Computed values

r2SCAN+rVV10 gives CaMgBi intermetallic (space group I4/mmm) a computed bandgap energy of 0.00 eV. r2SCAN+rVV10 predicts that Al2SbAs (space group P-4m2) (at 600 K) has a cubic force at classical thermal amplitudes (% of harmonic) of 24, a percentage contribution of four-phonon processes to the scattering of heat-carrying phonons of 29 and an off-diagonal contribution to lattice thermal conductivity in percent of 0.00. r2SCAN+rVV10 predicts that AlInAs2(112) [zincblende (110)] grown on Pb2O3(10-1) has a work of separation of 1.74 J/m2, a minimum atom–atom distance between film and substrate of 1.76 Å and an interfacial dipole of 0.03 eV. r2SCAN predicts that vanadium iridium germanide (V12IrGe3) (space group Pmmm) has a bare intraband plasma frequency ħω_p of 2.34 eV, a lowest bare plasma energy over all polarisations of 2.15 eV, an energy of the lowest-lying plasmon of 20.60 eV, a −ε1/ε2 at 633 nm of 0.14, a solar absorptance at zero transmittance of 35 % and a daylight transmission at 10 nm thickness of 14 %. HSE06 + spin-orbit coupling gives the Cd0.4375Mg0.5625S0.5625Te0.4375/GaSb interface grown on InAs(110) a band offset VBM(Cd0.4375Mg0.5625S0.5625Te0.4375) − VBM(GaSb) of -1.57 eV, a computed band gap of Cd0.4375Mg0.5625S0.5625Te0.4375 of 2.09 eV and a computed band gap of GaSb of 0.619 eV. HSE06+BSE predicts that AlSCl (space group R3m) (+1.6% uniaxial strain along [11-20]) has a median of the optical transition energies of 7.693 eV. r2SCAN predicts that marcasite-type osmium ditelluride has a vibrational Helmholtz energy A_vib at 50 K of 29 meV atom⁻¹, a vibrational Helmholtz energy A_vib at 100 K of 25 meV atom⁻¹, a vibrational Helmholtz energy A_vib at 200 K of 7 meV atom⁻¹, a vibrational Helmholtz energy A_vib at 298 K of -23 meV atom⁻¹, a vibrational Helmholtz energy A_vib at 600 K of -158 meV atom⁻¹ and a vibrational Helmholtz energy A_vib at 1000 K of -397 meV atom⁻¹. r2SCAN gives YSiBO5 (space group P31) a 298 K rms displacement ⟨u_c²⟩^(1/2) of yttrium atoms of 0.078 Å, an rms thermal displacement of Y atoms normal to the c axis at 298 K of 0.064 Å, a 298 K rms displacement ⟨u_c²⟩^(1/2) of silicon atoms of 0.056 Å, an rms thermal displacement of Si atoms normal to the c axis at 298 K of 0.059 Å, a 298 K rms displacement ⟨u_c²⟩^(1/2) of boron atoms of 0.063 Å and an rms thermal displacement of B atoms normal to the c axis at 298 K of 0.066 Å.